{"compound": "Ga4AlAsBi4", "space_group": "R3m", "method": "r2SCAN", "remark": "doubtful; metallic, and in good metals electrons carry most of the heat; the lattice part leaves out scattering by electrons, so may be too high", "κl,avg (300 K, no isotope scattering) [W/m-K]": 8.333}